DFT results

tetragonal Ir$_2$LaP$_2$ [I4/mmm]
functional: DFT-r2SCAN
permittivity at 633 nm (ε1): -2.1
permittivity at 633 nm (ε2): 14

tetragonal SnGaV$_4$ [P4/mmm]
functional: DFT-r2SCAN
permittivity at 633 nm (ε1): 16
permittivity at 633 nm (ε2): 28

tetragonal InIr$_4$Sc$_5$ [P4/mmm]
functional: DFT-r2SCAN
permittivity at 633 nm (ε1): -5.3
permittivity at 633 nm (ε2): 14

orthorhombic Nb$_3$Ta$_{13}$ [Amm2]
functional: DFT-r2SCAN
permittivity at 633 nm (ε1): -4.0
permittivity at 633 nm (ε2): 7.4